DFT results

formula, space group, case, functional, calculated surface bandgap E_g [eV]
ordered ZnTe0.25Se0.75, "R3m, no. 160", "(11-20) facet, outermost layer Zn4TeSe3, subsurface Zn4TeSe3", r2SCAN+rVV10, 1.01
Ag2S, "Cmcm, no. 63", "(102) facet, outermost layer Ag2S, subsurface Ag2S", DFT (r2SCAN), 1.50
AgIn2SbTe2, I-4m2, "(001) surface, ending in half a plane of Ag over Te", r2SCAN+rVV10, 0.12
KNa2FeO3, "Pnma, no. 62", "(100) facet, outermost layer half a layer of Na4O2, subsurface KFeO", r2SCAN+U, 1.34
NaH3Se2O6, "P21/c, no. 14", "(10-1) facet, outermost layer H (out of HO), subsurface O, O (out of HO), O, NaHSe2, O and HO", DFT (r2SCAN), 4.65
Cs2PSe5, "P-1, no. 2", "(001) facet, outermost layer Se, subsurface Cs", r2SCAN+rVV10, 0.00